DFT results

[PBEsol] Sc2ZrO (Cmmm): formation energy = -1.53 eV/atom
[perturbation theory (r²SCAN)] SrPb4Se5 (R-3m): electronic permittivity, as AMSET was given it = 11.8
[r2SCAN] Ni5Pt2GaSi2 (P4/mbm): plasma frequency = 2.25 eV, rms Fermi velocity = 2.33 ×10⁵ m/s, resistivity times mean free path = 25.8 ×10⁻¹⁶ Ω m², lowest plasma frequency = 1.86 eV, highest plasma frequency = 2.86 eV, resistivity times mean free path along best axis = 15.9 ×10⁻¹⁶ Ω m²
[r²SCANh] CoCr4Te8 (P-3m1): formation energy = -0.40 eV/atom
[r²SCAN+rVV10] In2Sn2S3 (C2/c): permittivity at 633 nm (ε1) = 16, permittivity at 633 nm (ε2) = 18
[r²SCAN+rVV10] orthorhombic Ni2Ge(100) on top of hexagonal CdSe(11-20): shortest distance across = 2.37 Å, interface dipole = -0.02 eV
[r2SCAN] Sr4Ag3In (Pmm2): width of hyperbolic range = 0.00 eV, mean interband ε2 from 800 to 2500 nm = 33
[r2SCAN] Sc2CoP (Amm2): resistivity times mean free path along worst axis = 56.0 ×10⁻¹⁶ Ω m²
[r²SCAN shifted to the HSE06 gap] RuCd2H6 (Fm-3m): onset of direct absorption at 10 per μm = 4.41 eV, direct absorption at 589 nm = 0.00 per μm, efficiency of an ideal solar cell 0.5 μm thick by direct absorption = 0.0 %
[r²SCAN and r²SCAN+rVV10] ZnInGaTe4 (I-4): electronic permittivity = 9.03, ionic permittivity = 2.79, refractive index = 3.00, birefringence = 0.045, reflectance below the gap = 0.251, electronic polarisability = 38.5 Å³ per formula unit
[r²SCAN with HSE06's shift] non-crystalline Zn31Zr9.7In3.5O55.8 (remark: a learned potential made the glass): refractive index at 633 nm = 2.065
[r2SCAN] RuSb2O6 (P4_2/mnm): net magnetic moment = 0.02 μB/atom